compound	space group	functional	remark	result
barium indium protactinium oxide Ba2InPaO6	No. 225	r2SCAN meta-GGA	-	magnetic moment 0.00 μB per formula unit
CuCrSbO6	P42nm	r²SCANh	-	total magnetic moment 0.00 μB/formula unit
InPb intermetallic	No. 166	r2SCAN meta-GGA	-	net magnetic moment 0.00 μB per formula unit
Zn8Ge6IrNbO24	No. 2	r²SCANh	-	net magnetic moment 0.00 μB/formula unit
zinc chromium protactinium oxide Zn3Cr4PaO12	No. 204	r²SCAN+U	-	total spin moment per formula unit 0.00 μB
RbAgSnBi2 intermetallic	No. 62	r2SCAN meta-GGA	-	magnetic moment 0.00 μB/formula unit
potassium copper chloride K2Cu2Cl5	No. 46	r²SCAN+U+rVV10	-	net magnetic moment 0.65 μB per formula unit
anti-ThCr2Si2-type BiLa2O2	-	r2SCAN meta-GGA	-	magnetic moment 0.00 μB per formula unit
RhIr intermetallic	No. 166	r2SCAN meta-GGA	-	total magnetic moment 0.00 μB/formula unit
CoIn2 intermetallic	No. 70	r2SCAN meta-GGA	the magnetic order is undecided	net magnetic moment 0.00 μB per formula unit
InMgPbNaSe4	No. 74	r2SCAN meta-GGA	-	net moment 0.00 μB/formula unit
zinc cobalt nitride Zn3CoN	No. 123	LAK	another spin order may be lower	net magnetic moment 0.99 μB/formula unit
ScIr3B2	P-62m	r2SCAN meta-GGA	the magnetic order is undecided	magnetic moment per formula unit 0.25 μB
scandium iron oxide Sc4Fe2O	No. 139	GGA-PBEsol	another spin order may be lower	magnetic moment per formula unit 1.51 μB
CsRbH2	P4/mmm	r²SCAN+rVV10	-	magnetic moment 0.00 μB/formula unit
barium scandium hafnium oxide Ba2ScHfO6	No. 225	r2SCAN meta-GGA	-	net moment 1.0 μB/formula unit